First-principles data

| Crystal | Space group | System | experiment | Method | Remark | Result |
|---|---|---|---|---|---|---|
| BaAg2Te2 | Pnma | (111) surface | - | r²SCAN+rVV10 | - | surface energy γ 0.60 J m-2 |
| HfTa2AlC2 | P63/mmc | - | - | r2SCAN | - | principal component of the electric field gradient at the carbon site 0.20 ×10²¹ V/m²; asymmetry parameter of the electric field gradient at C 0.00 |
| F₈InNa₂Sr | Pmmm | - | - | HSE06 | - | computed energy gap for one spin direction 6.80 eV |
| Ag₃Cl₇Re | Cm | - | - | HSE06 | - | computed E_g^dir 2.78 eV |
| AlBaGa₃O₈Sr | P3 | - | - | PBEsol | - | ΔH_f -2.48 eV per atom |
| BLaMn₂Si₂ | P4/mmm | neutral V_La center, relative to the pure elements, supercell of 24 atoms | - | r²SCAN+rVV10 | - | energy of formation 4.91 eV |
| PbSiSn₈ | I4̄ | - | - | GFN1-xTB (tight binding) | without LO-TO splitting | highest-frequency Γ mode without LO–TO splitting 331 cm⁻¹ |
| InAl2N3 | P-3m1 | at 6 GPa | - | HSE06 | - | computed VBM–CBM gap 4.02 eV |
| CrMoW | P3m1 | - | - | r2SCAN | - | relative change in magnetic moment per unit volumetric strain, (dM/M)/(dV/V) 12.3; bulk modulus 266 GPa |
| NiS₂ | Pnnm | - | - | r²SCAN+rVV10 | - | average DOS within approximately ±0.2 eV of the Fermi level 0.746 states/eV per atom |
| Fe₂O₄Ti | C2/c | - | Fe2O4Ti (ulvospinel, Fd-3m): density = 4.776 g/cm³ | r²SCAN+U | - | energy above hull (E_hull) 9 meV per atom; mass density 4.74 g/cm³ |
| BiCl₆CuTl | C2 | - | - | r²SCAN+U+rVV10 | - | average net Bader charge per Tl atom 0.80 e; average net Bader charge per Bi atom 1.75 e; average net Bader charge per Cu atom 1.03 e; average net Bader charge per Cl atom -0.60 e |